Computed values

Crystal, Space group, Theory, Shear modulus [GPa], Young's modulus [GPa], Poisson ratio, Density [g/cm³], Hydrostatic bulk modulus [GPa], Universal anisotropy index
Cr3FeP4, "Pm, monoclinic", r²SCAN, 100, 232, 0.16, 5.34, 112, 0.50
Ca4SiN4, "P-1, triclinic", r²SCAN, 44.5, 116, 0.31, 3.12, 99.1, 2.8
Sc6GeS3, P21/m, r²SCAN, 45.5, 116, 0.27, 3.67, 84.6, 0.58
MoPd2Pt3, "Cmmm, orthorhombic", r²SCAN, 95.5, 254, 0.33, 16.4, 249, 0.44